First-principles data

| Compound | Symmetry | Method | Result |
|---|---|---|---|
| TiMnIr2 | Fm-3m | r²SCAN | unit cell volume (16 atoms) 231.7 Å³; volume per atom 14.48 Å³ |
| YScGa2N4 | C2/m | GGA-PBEsol | unit cell volume 176.7 Å³; number of formula units Z 2 |